* WMoS₄ in P6̄m2, No. 187: HSE06+D3 net moment 0.00 μB/formula unit